Computed values

According to r²SCAN, FeHf2As2 [P6_3/mmc, #194] has a mean Bader basin volume (Hf) of 14.0 Å³, a mean Bader basin volume (Fe) of 12.9 Å³ and a mean Bader basin volume (As) of 22.2 Å³.

At the r2SCAN+rVV10 level, 2H-NbSe2 shows a mean phonon frequency (Nb) of 195 cm-1 and a mean phonon frequency (Se) of 167 cm-1.

At the HSE06 with spin–orbit coupling level, hole-type charge carriers in IrScF6 [R-3, #148] (remark: The holes are so heavy that they may hop rather than move in bands, which the calculation assumes) shows a Seebeck coefficient at 600 K (doping 1e+18 per cm³) of 821 μV/K, a Seebeck coefficient at 600 K (doping 1e+19 per cm³) of 622 μV/K, a Seebeck coefficient at 600 K (doping 1e+20 per cm³) of 424 μV/K and a Seebeck coefficient at 600 K (doping 1e+21 per cm³) of 226 μV/K.

According to anisotropic Eliashberg theory in r2SCAN, Ni4MgH4 [I4/m, #87] (spin-orbit: if heavy) has a superconducting temperature by anisotropic Eliashberg theory in r2SCAN, with any correction for spin-orbit coupling of 0.0 K.

At the r²SCAN level, Ta migration by the interstitial mechanism in ZnS (zinc-blende, charge +4, unpaired electrons: 1) (remark: In r2SCAN a form with the displaced host atom further from the guest, or the host further rearranged, lies up to 0.2 eV below the lowest compact form; this method missed its lab check) shows a migration barrier (in all three dimensions) of 1.05 eV.

At the r²SCAN level, Heusler AlTiZr2 shows a plasma frequency of 3.37 eV, a rms Fermi velocity of 3.34 ×10⁵ m/s, a resistivity times mean free path of 15.5 ×10⁻¹⁶ Ω m² and a spin polarisation of current of -35 %.

According to LDA, ScZrCu2 [P4mm] has a density of states within about 0.2 eV of the Fermi level of 0.830 states/eV per atom and a mean Fermi velocity of 2.875 10⁵ m/s.

At the r²SCAN level, BiDyBa2O6 [Fm-3m, #225] shows a field gradient Vzz (Ba) of 0.00 ×10²¹ V/m², a field gradient Vzz (Dy) of 0.00 ×10²¹ V/m², a field gradient Vzz (Bi) of 0.00 ×10²¹ V/m², a field gradient Vzz (O) of 7.38 ×10²¹ V/m², a field gradient's asymmetry (O) of 0.00 and a quadrupole coupling size (O) of 4.57 MHz.

At the r²SCAN level, Ag2ThP2 [P-3m1, #164] (at T = 600 K) shows a lattice thermal conductivity within one 100 nm grain (a) of 1.1 W/(m K), a lattice thermal conductivity within one 100 nm grain (b) of 1.1 W/(m K) and a lattice thermal conductivity within one 100 nm grain (c) of 0.80 W/(m K).

According to r2SCAN+rVV10, IrAlSe3 [Pnma, #62] has a shear modulus of 21 GPa and a Young's modulus of 53 GPa.

At the r2SCAN with spin–orbit coupling level, hole-type charge carriers in tetragonal Rb2TeBr6 shows a Seebeck coefficient at 600 K (doping 1e+18 per cm³) of 732 μV/K, a Seebeck coefficient at 600 K (doping 1e+19 per cm³) of 533 μV/K, a Seebeck coefficient at 600 K (doping 1e+20 per cm³) of 334 μV/K and a Seebeck coefficient at 600 K (doping 1e+21 per cm³) of 131 μV/K.

According to r²SCAN, orthorhombic BaI2 [Pnma, #62] has a net magnetic moment of 0.00 μB per atom.

According to r2SCAN+rVV10, CaCm2Te4 [P2/m] has an energy above hull of 39 meV/atom, a cohesive energy of 4.56 eV/atom, a density of 7.02 g/cm³, a net moment of 0.00 μB per formula unit and a formation energy with spin-orbit coupling of -1.606 eV/atom.

At the r²SCAN level, the (V_P–O_P) defect complex in zinc-blende GaP [F-43m, #216] (remark: the host may rearrange around O_P–v_P(+2); O_P–v_P can rearrange into a lower defect; v_P can rearrange into a lower defect) shows a binding energy (positive if they attract) (O_P(+1) + v_P(+1) → O_P–v_P(+2)) of 0.23 eV.

According to r2SCAN shifted to the HSE06 gap, NbCoTlSe3 [P2_1/m, #11] has a calculated onset above band gap of 0.07 eV, a direct absorption at 589 nm of 24 per μm and an efficiency of an ideal solar cell 0.5 μm thick by direct absorption of 27.1 %.

At the r2SCAN+U level, W3Ba2O10 [C2/m, #12] shows an energy above hull of 41 meV/atom and a density of 8.01 g/cm³.